Calculated properties

| crystal | symmetry | case | theory | remark | result |
|---|---|---|---|---|---|
| CaHPO4 | P1 | holes | HSE06 + SOC | The holes are so heavy that they may hop rather than move in bands, which the calculation assumes | thermopower at 600 K for a doping level of 1e+18 cm⁻³ 782 uV/K; thermopower at 600 K for a doping level of 1e+19 cm⁻³ 584 uV/K; thermopower at 600 K for a doping level of 1e+20 cm⁻³ 385 uV/K; thermopower at 600 K for a doping level of 1e+21 cm⁻³ 182 uV/K |
| monoclinic SrGa2O4 | #14 | - | DFT-r2SCAN | - | vibrational Helmholtz free energy at 50 K 64 meV/atom; vibrational Helmholtz free energy at 100 K 62 meV/atom; vibrational Helmholtz free energy at 200 K 51 meV/atom; vibrational Helmholtz free energy at 298 K 32 meV/atom; vibrational Helmholtz free energy at 600 K -62 meV/atom; vibrational Helmholtz free energy at 1000 K -243 meV/atom |
| tetragonal ZnV2O4 | #141 | +2% equibiaxial strain in (001) | DFT-PBEsol | - | net magnetic moment μ 0.00 Bohr magnetons per atom |
| W2Mo3 | R-3m | - | DFT-PBEsol | - | N(E) within ~0.2 eV of EF 0.529 states/eV per atom |
| P63/mmc WSe2(0001) covered by Pm-3m Ti3InN(111) | - | - | r2SCAN+rVV10 | - | d_min (film–substrate) 2.60 Å; interface dipole barrier 0.341 eV |
| C15H12N2OS | P-1 | - | r2SCAN+rVV10 | - | elastic constant C11 25.6 GPa; elastic constant C12 12.9 GPa; elastic constant C13 7.5 GPa; elastic constant C22 15.4 GPa; elastic constant C23 9.3 GPa; elastic constant C33 15.4 GPa |
| orthorhombic InSiP3 | #62 | selenium atom occupying a phosphorus lattice site, 4c site (0.13, 0.25, 0.1), most favorable growth conditions for this defect | r2SCAN with HSE06 band edges | - | defect formation enthalpy with the Fermi energy at midgap 0.69 eV |
| monoclinic Ba3Zn2Ga3 | #12 | - | DFT-r2SCAN | - | nearest-neighbour bond length d(Zn–Ga) 2.55 Å; nearest-neighbour bond length d(Ba–Zn) 3.33 Å; nearest-neighbour bond length d(Ba–Ga) 3.46 Å |
| monoclinic Ba(IO3)2 | #15 | holes | r2SCAN + SOC | - | thermopower at room temperature for a doping level of 1e+18 cm⁻³ 683 uV/K; thermopower at room temperature for a doping level of 1e+19 cm⁻³ 485 uV/K; thermopower at room temperature for a doping level of 1e+20 cm⁻³ 289 uV/K; thermopower at room temperature for a doping level of 1e+21 cm⁻³ 116 uV/K |
| orthorhombic Hf2GeSi3 | #20 | - | DFT-r2SCAN | - | theoretical density 8.68 g/cm³; energy relative to the most stable decomposition products 112 meV/atom; cohesive energy (E_coh) 5.56 eV/atom; DOS at the Fermi level 0.29 per eV per atom |
| Imma MgB7(011) covered by P63/m Si3N4(11-20) | - | - | r2SCAN+rVV10 | - | interface separation energy 2.66 J/m²; d_min (film–substrate) 1.56 Å; interface dipole barrier 1.74 eV |
| tetragonal Hf3SiO8 | #121 | chlorine atom occupying an oxygen lattice site, crystallographic site 8i, (x, y, z) = (0.2, 0.2, 0.42) | r2SCAN with HSE06 band edges | further charges may be stable | zero-phonon line for hole capture in charge state 0 5.51 eV; Franck–Condon shift for hole capture at charge 0 0.81 eV; avg. phonon energy (h⁺ capture at q = 0) 76 meV; Huang–Rhys factor (lower bound) for hole capture in the 0 charge state 10.7; classical activation barrier to radiationless hole capture at a centre of charge 0 6.84 eV; free-to-bound emission peak (radiative hole capture, initial q = 0) 4.70 eV |